{"compound": "ZnAlPSe", "space_group": "R3m", "system": "point defect Li_{Zn}", "method": "r2SCAN with HSE06 band edges", "remark": "further charges may be stable", "trap level E_t − E_v (-1/0) [eV]": 0.62, "trap depth E_c − E_t (-1/0) [eV]": 2.30}
{"compound": "CuZn2AlSe4", "space_group": "I-42m", "system": "Co on Zn's site", "method": "HSE06 hybrid DFT", "trap level E_t − E_v (-1/0) [eV]": 2.09, "trap depth E_c − E_t (-1/0) [eV]": 0.15}
{"compound": "orthorhombic Zr3N4", "system": "point defect V_{N}, Wyckoff site 4c, atomic coordinates 0.01, 0.25, 0.77", "method": "DD-RSH-CAM", "remark": "further charges may be stable", "trap level E_t − E_v (+2/+3) [eV]": 1.19, "trap depth E_c − E_t (+2/+3) [eV]": 0.77, "trap level E_t − E_v (+1/+2) [eV]": 1.46, "trap depth E_c − E_t (+1/+2) [eV]": 0.51}
{"compound": "Ge", "system": "point defect I_{Ge}", "method": "r2SCAN with HSE06 band edges", "remark": "further charges may be stable", "trap level E_t − E_v (+1/+2) [eV]": 0.31, "trap depth E_c − E_t (+1/+2) [eV]": 0.45, "trap level E_t − E_v (-2/0) [eV]": 0.71, "trap depth E_c − E_t (-2/0) [eV]": 0.06}
{"compound": "ordered Mg0.2Cd0.8Se", "space_group": "I-4", "system": "point defect H_{i}", "method": "HSE06 hybrid DFT", "trap level E_t − E_v (-1/+1) [eV]": 1.81, "trap depth E_c − E_t (-1/+1) [eV]": 0.12}
{"compound": "Sr2PO3N", "space_group": "Pnma", "system": "point defect V_{N}", "method": "DD-RSH-CAM", "trap level E_t − E_v (+1/+2) [eV]": 1.38, "trap depth E_c − E_t (+1/+2) [eV]": 5.30}
{"compound": "WMoS4", "space_group": "P-6m2", "system": "S on Mo's site", "method": "r2SCAN+rVV10 with HSE06 band edges", "remark": "further charges may be stable", "trap level E_t − E_v (-1/0) [eV]": 0.74, "trap depth E_c − E_t (-1/0) [eV]": 0.63}
{"compound": "SbAsSe3", "space_group": "Pnma", "system": "point defect Sn_{Sb}", "method": "HSE06 hybrid DFT", "trap level E_t − E_v (-1/+1) [eV]": 0.28, "trap depth E_c − E_t (-1/+1) [eV]": 0.65}